GGA-PBEsol run on BiScZr [I4/mmm, tetragonal] finished: G-modulus = 32 GPa, Young modulus = 85 GPa
r²SCAN+rVV10 run on GaNb4Se4Te4 [F-43m, cubic] finished: G-modulus = 27.9 GPa, Young modulus = 72.5 GPa, transverse contraction ratio = 0.30, crystallographic density Dx = 6.40 g/cm^3, bulk modulus (K) = 60.9 GPa, universal anisotropy index A^U = 0.01